Computed values

* spinel Ni$_2$CoO$_4$ (Fd-3m, #227): DFT-r2SCAN net magnetic moment μ 0.1 μ_B/atom
* hexaindium heptasulfide (P2$_1$/m, #11): r²SCAN+rVV10 net magnetic moment μ 0.0 μ_B/atom
* VSnS$_2$Se$_2$ (Pm, #6), under biaxial strain of +1.5% in the (100) plane: rev-vdW-DF2 net magnetic moment μ 0.1 μ_B/atom
* Cs$_3$Al$_3$OSe$_4$S (P2$_1$/c, #14): DFT-r2SCAN net magnetic moment μ 0.0 μ_B/atom
* potassium metaborate (R-3c, #167): r²SCAN+rVV10 net magnetic moment μ 0.0 μ_B/atom
* Mn$_2$OF$_3$ (Imma, #74): r²SCAN+U net magnetic moment μ 1.5 μ_B/atom
* MnNi$_4$Ga$_2$Al (R-3m, #166): DFT-r2SCAN net magnetic moment μ 0.6 μ_B/atom
* HfNbC$_2$ (R-3m, #166): DFT-r2SCAN net magnetic moment μ 0.0 μ_B/atom
* Cs3GdF6 (I4/m): DFT-r2SCAN net magnetic moment μ 0.7 μ_B/atom
* Mo$_3$MnAl$_2$C$_2$ (Cm, #8): DFT-r2SCAN net magnetic moment μ 0.3 μ_B/atom
* NdW6Se8 (R-3): r²SCAN+rVV10 (remark: 4f moments left out) net magnetic moment μ 0.0 μ_B/atom
* CoNi$_3$Pt$_2$ (P3m1, #156): DFT-r2SCAN net magnetic moment μ 0.8 μ_B/atom
* MgMnHfS$_4$ (Imma, #74): DFT-r2SCAN net magnetic moment μ 0.0 μ_B/atom
* InGaTe$_2$ (R3m, #160): HSE06+D3 net magnetic moment μ 0.0 μ_B/atom
* CoPt5Cu4 (P4/mmm), (101) surface, 10.8 Å film: DFT-PBEsol (remark: doubtful: the cells may differ in a second way, such as a distortion that only some of them made, so their differences needn't come from the stated change) net magnetic moment μ 0.3 μ_B/atom
* CsCd$_4$Al$_5$Te$_{12}$ (P1, #1): HSE06+D3 net magnetic moment μ 0.0 μ_B/atom